Computed values

Crystal	Method	Remark	Result	measured
hexagonal Sc$_2$O$_2$S(0001) covered by monoclinic Ni$_3$Sn$_4$(20$\bar{1}$)	r2SCAN+rVV10	this method failed a lab check: work of separation	ideal work of separation (W$_{sep}$) 0.523 J m⁻²	-
cubic Sr$_3$BiN(110) covered by rhombohedral KSmS$_2$(10$\bar{1}$4)	r2SCAN+rVV10	-	ideal work of separation (W$_{sep}$) 0.683 J m⁻²; minimum atom–atom distance between film and substrate 2.19 angstrom; dipole potential step across the interface 0.776 eV	-
R-3m ScAlCO(01-12) on Fm-3m BaS(100)	r2SCAN+rVV10	-	ideal work of separation (W$_{sep}$) 0.539 J m⁻²; minimum atom–atom distance between film and substrate 2.39 angstrom; dipole potential step across the interface 1.01 eV	-
Mg(0001) bonded to B-terminated rhombohedral MoB2-type MoB$_2$(0001)	r2SCAN+rVV10	-	separation work 2.46 J m⁻²; adhesion work (no more than twice the surface energy of the metal) 1.33 J m⁻²; contact angle θ 0 degrees; film–substrate separation 2.05 angstrom	-
tetragonal LaSF(001) covered by tetragonal CdSiAs$_2$(110)	r2SCAN+rVV10	-	ideal work of separation (W$_{sep}$) 0.560 J m⁻²; minimum atom–atom distance between film and substrate 2.30 angstrom; dipole potential step across the interface 0.344 eV	-
Pnma PtSi(011) on R-3m Sr2NBr(0001)	r2SCAN+rVV10	this method failed a lab check: work of separation	ideal work of separation (W$_{sep}$) 0.35 J m⁻²	-
cubic Y$_2$C$_3$(100) covered by hexagonal Ta$_2$AlC(0001)	r2SCAN+rVV10	-	ideal work of separation (W$_{sep}$) 3.28 J m⁻²; minimum atom–atom distance between film and substrate 2.08 angstrom; contact potential difference 1.44 eV	-
F-43m InAs(110) on I-42d CuGaTe2(110)	r2SCAN+rVV10	-	ideal work of adhesion 1.17 J m⁻²; d$_{min}$ across the interface 2.34 angstrom; potential energy step across the interfacial dipole layer -0.08 eV	-
cubic Al(111) covered by cubic LaB$_6$(111)	r2SCAN+rVV10	-	ideal work of separation (W$_{sep}$) 1.37 J m⁻²; minimum atom–atom distance between film and substrate 2.26 angstrom; contact potential difference -0.23 eV	-
tetragonal SnO$_2$(110) covered by orthorhombic Ag$_3$Sn(001), coincidence cell 3	r2SCAN+rVV10	this method failed a lab check: work of separation	ideal work of separation (W$_{sep}$) 1.07 J m⁻²	-
Cd(0001) bonded to ZrO$_2$(101) (tetragonal zirconia type)	r2SCAN+rVV10	this method failed a lab check: a work of adhesion's change between two substrates	separation work 0.53 J m⁻²; adhesion work (no more than twice the surface energy of the metal) 0.53 J m⁻²; contact angle θ 82 degrees	-
P63/mmc Ru(0001) on Cmcm BaPd(010)	r2SCAN+rVV10	-	ideal work of separation (W$_{sep}$) 1.85 J m⁻²; minimum atom–atom distance between film and substrate 2.70 angstrom; contact potential difference 3.06 eV	-
orthorhombic PbZrO$_3$(001) covered by rhombohedral CuAlO$_2$(01$\bar{1}$2)	r2SCAN+rVV10	-	ideal work of separation (W$_{sep}$) 1.88 J m⁻²; minimum atom–atom distance between film and substrate 1.92 angstrom; dipole potential step across the interface 1.48 eV	-
In(101) bonded to VSi-terminated A15-type V$_3$Si(001)	r2SCAN+rVV10	-	separation work 2.47 J m⁻²; adhesion work (no more than twice the surface energy of the metal) 1.03 J m⁻²; contact angle θ 0 degrees; film–substrate separation 2.20 angstrom	-
tetragonal Hf$_2$Ge(211) covered by cubic Li(110)	r2SCAN+rVV10	-	ideal work of separation (W$_{sep}$) 1.88 J m⁻²; minimum atom–atom distance between film and substrate 2.54 angstrom; contact potential difference -0.974 eV	-
Pm-3m KMgF3(100) on I41/a BaMoO4(001)	r2SCAN+rVV10	-	ideal work of separation (W$_{sep}$) 0.887 J m⁻²; minimum atom–atom distance between film and substrate 2.16 angstrom; dipole potential step across the interface 0.551 eV	-
orthorhombic Ca$_2$Ge(100) covered by cubic ThNiSn(100)	r2SCAN+rVV10	-	ideal work of separation (W$_{sep}$) 1.41 J m⁻²; minimum atom–atom distance between film and substrate 2.43 angstrom; dipole potential step across the interface 1.52 eV	-
tetragonal Zr$_3$GeO$_8$(101) covered by trigonal ZrS$_2$(0001)	r2SCAN+rVV10	-	ideal work of separation (W$_{sep}$) 0.73 J m⁻²; minimum atom–atom distance between film and substrate 2.01 angstrom; dipole potential step across the interface 0.51 eV	-
R-3m Ba3Nb2O8(0001) on Fm-3m GeTe(100)	r2SCAN+rVV10	-	ideal work of separation (W$_{sep}$) 0.33 J m⁻²; minimum atom–atom distance between film and substrate 3.47 angstrom; dipole potential step across the interface -0.80 eV	-
orthorhombic ThSe$_2$(100) covered by cubic GaP(110)	r2SCAN+rVV10	-	ideal work of separation (W$_{sep}$) 0.40 J m⁻²; minimum atom–atom distance between film and substrate 2.33 angstrom; dipole potential step across the interface -0.81 eV	-
P-6m2 MoC(10-11) on Fm-3m Au(111), fit 2	r2SCAN+rVV10	-	ideal work of separation (W$_{sep}$) 3.11 J m⁻²; minimum atom–atom distance between film and substrate 2.30 angstrom; contact potential difference -1.24 eV	-
cubic TmNiSb(100) covered by cubic NaI(100)	r2SCAN+rVV10	-	ideal work of separation (W$_{sep}$) 0.946 J m⁻²; minimum atom–atom distance between film and substrate 2.77 angstrom; dipole potential step across the interface -1.34 eV	-
cubic Na(110) covered by W(110) [Pm$\bar{3}$n]	r2SCAN+rVV10	-	ideal work of separation (W$_{sep}$) 1.52 J m⁻²; minimum atom–atom distance between film and substrate 3.06 angstrom; contact potential difference 1.80 eV	-
orthorhombic LaScO$_3$(100) covered by cubic ZnSe(110)	r2SCAN+rVV10	-	ideal work of separation (W$_{sep}$) 1.18 J m⁻²; minimum atom–atom distance between film and substrate 1.95 angstrom; dipole potential step across the interface 1.33 eV	-
orthorhombic YCrO$_3$(001) covered by cubic Pt(110)	r2SCAN+rVV10	this method failed a lab check: work of separation	ideal work of separation (W$_{sep}$) 2.27 J m⁻²	-
cubic Si(110) covered by orthorhombic Rb$_2$S$_5$(001)	r2SCAN+rVV10	-	ideal work of separation (W$_{sep}$) 1.16 J m⁻²; minimum atom–atom distance between film and substrate 2.15 angstrom; dipole potential step across the interface -1.83 eV	-
cubic SiGe(110) covered by cubic Pd(110)	r2SCAN+rVV10	this method failed a lab check: work of separation	ideal work of separation (W$_{sep}$) 4.24 J m⁻²	-
CuPd(110) bonded to TaN-terminated TaN(11$\bar{2}$1) (ε-TaN type)	r2SCAN+rVV10	-	separation work 3.08 J m⁻²; adhesion work (no more than twice the surface energy of the metal) 3.08 J m⁻²; contact angle θ 55 degrees; film–substrate separation 2.03 angstrom	-
bcc Mo(100) on top of rhombohedral BaSnF6(10-10)	r2SCAN+rVV10	this method failed a lab check: work of separation	ideal work of separation (W$_{sep}$) 1.63 J m⁻²	-
cubic SrO(100) covered by cubic PbSe(110)	r2SCAN+rVV10	-	ideal work of separation (W$_{sep}$) 0.56 J m⁻²; minimum atom–atom distance between film and substrate 2.34 angstrom; dipole potential step across the interface 1.36 eV	-
tetragonal AgAlSe$_2$(101) covered by cubic BaF$_2$(110)	r2SCAN+rVV10	-	ideal work of separation (W$_{sep}$) 0.789 J m⁻²; minimum atom–atom distance between film and substrate 1.71 angstrom; dipole potential step across the interface -1.91 eV	-
Ni(111) on BeO(11−20) (wurtzite structure)	r2SCAN+rVV10	this method failed a lab check: a work of adhesion's change between two substrates	separation work 0.90 J m⁻²; adhesion work (no more than twice the surface energy of the metal) 0.90 J m⁻²; contact angle θ 129 degrees	Ni on BeO: work of adhesion 0.187 J/m² (liquid metal)